Te2W (R3m) was studied in r2SCAN and r2SCAN+rVV10 (remark: signs depend on the cell's orientation), where its Pockels coefficient r33 equals 2.01 pm/V, its Pockels coefficient r22 equals 0.45 pm/V, its Pockels coefficient r51 equals 0.18 pm/V and its Pockels coefficient r13 equals 0.08 pm/V.

half-Heusler TaCoSn (F-43m) was studied in DFT-r2SCAN (remark: signs depend on the cell's orientation), where its Pockels coefficient r41 equals -1.62 pm/V.

Within DFT-r2SCAN, BaSrSi4O4N4 (P1) (remark: signs depend on the cell's orientation) is found to have a Pockels coefficient r53 of -0.68 pm/V, a Pockels coefficient r62 of 0.65 pm/V, a Pockels coefficient r21 of 0.42 pm/V, a Pockels coefficient r31 of -0.39 pm/V, a Pockels coefficient r51 of 0.38 pm/V and a Pockels coefficient r13 of 0.37 pm/V.

AsBaCuS4 (I-4) was studied in r2SCAN and r2SCAN+rVV10 (remark: signs depend on the cell's orientation), where its Pockels coefficient r51 equals 14.9 pm/V, its Pockels coefficient r41 equals 11.0 pm/V, its Pockels coefficient r13 equals 10.4 pm/V and its Pockels coefficient r63 equals 4.81 pm/V.

Within r2SCAN and r2SCAN+rVV10, AsBFH4NO4 (Cc) (remark: signs depend on the cell's orientation) is found to have a Pockels coefficient r23 of 0.97 pm/V, a Pockels coefficient r11 of -0.56 pm/V, a Pockels coefficient r13 of 0.55 pm/V and a Pockels coefficient r51 of 0.46 pm/V.

Within DFT-r2SCAN, rhombohedral KNbO3 (R3m) (remark: signs depend on the cell's orientation) is found to have a Pockels coefficient r33 of -30.6 pm/V, a Pockels coefficient r51 of -27.2 pm/V, a Pockels coefficient r13 of -16.8 pm/V and a Pockels coefficient r22 of 11.2 pm/V.

Within r2SCAN and r2SCAN+rVV10, BaBi2CaMg (Cmc21) (remark: signs depend on the cell's orientation) is found to have a Pockels coefficient r33 of 4.35 pm/V, a Pockels coefficient r51 of 0.64 pm/V, a Pockels coefficient r42 of -0.31 pm/V, a Pockels coefficient r13 of 0.30 pm/V and a Pockels coefficient r23 of -0.27 pm/V.

H8Li3N4Na (I-4) was studied in DFT-r2SCAN (remark: signs depend on the cell's orientation), where its Pockels coefficient r41 equals 0.59 pm/V, its Pockels coefficient r51 equals 0.49 pm/V, its Pockels coefficient r13 equals 0.27 pm/V and its Pockels coefficient r63 equals -0.10 pm/V.